Calculated properties

When monoclinic PuAuCd₂O₆ (space group C2/m, #12) is calculated with r2SCAN+U, the nearest neighbours (Pu–O) is 1.89 Å, the nearest neighbours (Au–O) is 1.99 Å and the nearest neighbours (Cd–O) is 2.19 Å.
When trigonal Pd₃FeTl₂S₆ (space group P3̄m1, #164) is calculated with DFT (r2SCAN), the nearest neighbours (Fe–S) is 2.32 Å, the nearest neighbours (Pd–S) is 2.36 Å and the nearest neighbours (Tl–Pd) is 3.11 Å.
We ran DFT (r2SCAN) on cubic ZnFe₄W (space group F4̄3m, #216) and found that its nearest neighbours (Fe–Fe) is 2.36 Å, its nearest neighbours (Fe–Zn) is 2.77 Å and its nearest neighbours (W–Fe) is 2.78 Å.
When Zr3Rh2Ga4 (space group P-6) is calculated with DFT (r2SCAN), the nearest neighbours (Rh–Ga) is 2.57 Å, the nearest neighbours (Ga–Ga) is 2.62 Å and the nearest neighbours (Zr–Rh) is 2.78 Å.
When K3NaCd2F9 (space group P-3m1) is calculated with DFT (r2SCAN), the nearest neighbours (Cd–F) is 2.12 Å, the nearest neighbours (Na–F) is 2.19 Å and the nearest neighbours (K–F) is 2.93 Å.
When tetragonal Ni₂TlS₂ (space group I4/mmm, #139) is calculated with DFT (r2SCAN), the nearest neighbours (Ni–S) is 2.27 Å and the nearest neighbours (Tl–S) is 3.32 Å.
We ran r2SCAN+rVV10 on orthorhombic BeRb₂SiSe₄ (space group Fddd, #70) and found that its nearest neighbours (Be–Se) is 2.26 Å, its nearest neighbours (Si–Se) is 2.27 Å and its nearest neighbours (Rb–Se) is 3.58 Å.
We ran DFT (r2SCAN) on monoclinic CdSO₄·H₂O (space group P2₁/c, #14) and found that its nearest neighbours (H–O) is 0.99 Å, its nearest neighbours (S–O) is 1.46 Å and its nearest neighbours (Cd–O) is 2.26 Å.
When cubic NiFe₄Ta (space group F4̄3m, #216) is calculated with DFT (r2SCAN), the nearest neighbours (Fe–Fe) is 2.36 Å, the nearest neighbours (Ta–Fe) is 2.77 Å and the nearest neighbours (Fe–Ni) is 2.78 Å.
We ran r2SCAN+rVV10 on rhombohedral Tl₂HgS (space group R3m, #160) and found that its nearest neighbours (Tl–S) is 2.89 Å and its nearest neighbours (Hg–Tl) is 3.39 Å.
We ran DFT (r2SCAN) on Na3Pr(BO3)2 (space group P21/c) and found that its nearest neighbours (B–O) is 1.36 Å, its nearest neighbours (Na–O) is 2.24 Å and its nearest neighbours (Pr–O) is 2.41 Å.
We ran r2SCAN+rVV10 on PbBi2O4 (space group C2/m) and found that its nearest neighbours (Bi–O) is 2.04 Å and its nearest neighbours (Pb–O) is 2.36 Å.
When LiTh2(PO4)3 (space group Cc) is calculated with DFT (r2SCAN), the nearest neighbours (P–O) is 1.52 Å, the nearest neighbours (Li–O) is 1.98 Å and the nearest neighbours (Th–O) is 2.31 Å.
When tetragonal SnPd₇Ge₂ (space group I4/mmm, #139) is calculated with DFT (r2SCAN), the nearest neighbours (Pd–Ge) is 2.49 Å, the nearest neighbours (Pd–Pd) is 2.85 Å and the nearest neighbours (Pd–Sn) is 2.85 Å.
When tetragonal SnRh₂SrSb (space group P4/nmm, #129) is calculated with DFT (r2SCAN), the nearest neighbours (Rh–Sb) is 2.62 Å, the nearest neighbours (Rh–Sn) is 2.67 Å and the nearest neighbours (Sr–Rh) is 3.43 Å.
We ran DFT (r2SCAN) on orthorhombic Pd₆Fe₂Cr (space group Fmmm, #69) and found that its nearest neighbours (Fe–Pd) is 2.60 Å and its nearest neighbours (Cr–Pd) is 2.63 Å.
When tetragonal Al₄AuCu₃Sr₂ (space group P4̄m2, #115) is calculated with DFT (r2SCAN), the nearest neighbours (Au–Al) is 2.54 Å, the nearest neighbours (Cu–Al) is 2.54 Å and the nearest neighbours (Sr–Cu) is 3.32 Å.
We ran DFT (r2SCAN) on monoclinic PaYCa₂N₄ (space group P2/m, #10) and found that its nearest neighbours (Pa–N) is 2.27 Å, its nearest neighbours (Y–N) is 2.41 Å and its nearest neighbours (Ca–N) is 2.51 Å.
When orthorhombic AlPtMg (space group Pnma, #62) is calculated with DFT (r2SCAN), the nearest neighbours (Pt–Al) is 2.51 Å and the nearest neighbours (Mg–Pt) is 2.81 Å.
We ran DFT (r2SCAN) on tetragonal ordered BaMg₀.₇₅Zn₀.₂₅ (space group P4/mmm, #123) and found that its nearest neighbours (Ba–Zn) is 3.58 Å and its nearest neighbours (Ba–Mg) is 3.76 Å.
We ran r2SCAN+U on Ba4NiFe3O12 (space group R-3m) and found that its nearest neighbours (Ni–O) is 1.87 Å, its nearest neighbours (Fe–O) is 1.91 Å and its nearest neighbours (Ba–O) is 2.84 Å.
When tetragonal Pd₄La₂CaGe₃ (space group P4̄m2, #115) is calculated with DFT (r2SCAN), the nearest neighbours (Pd–Ge) is 2.47 Å, the nearest neighbours (Ca–Pd) is 2.76 Å and the nearest neighbours (La–Ge) is 3.29 Å.
We ran r2SCAN+rVV10 on La4NiBr5 (space group Immm) and found that its nearest neighbours (La–Ni) is 2.70 Å and its nearest neighbours (La–Br) is 3.05 Å.
When rhombohedral W₂Fe₂Ca₃O₁₂ (space group R3m, #160) is calculated with r2SCAN+U, the nearest neighbours (W–O) is 1.84 Å, the nearest neighbours (Fe–O) is 1.91 Å and the nearest neighbours (Ca–O) is 2.45 Å.